Simulation summary

Compound & Space group & System & Method & Result \\
\hline
Rb2KCoH6 & Fm-3m & - & r²SCAN & E_above_hull 0.0 meV atom⁻¹; crystal binding energy relative to isolated atoms 2.39 eV atom⁻¹; crystal density 3.13 g/cc \\
Pca21 ZrO2(100) on Fm-3m SrO(100) & - & - & r2SCAN+rVV10 & W$_{sep}$ 1.37 J/m2; closest atomic contact across the interface 2.18 Å; interface dipole Δ 2.84 eV \\
TaRbSi$_3$O$_9$ & P$\bar{6}$c2 & - & r²SCAN & E$_{form}$ -3.02 eV atom⁻¹ \\
VZnO$_3$F & P2$_1$/m & hole transport & HSE06 + spin-orbit coupling & maximum power factor divided by relaxation time at 300 K 42 ×10¹⁰ W/(m K² s); maximum power factor divided by relaxation time at 600 K 52 ×10¹⁰ W/(m K² s); maximum power factor divided by relaxation time at 900 K 54 ×10¹⁰ W/(m K² s) \\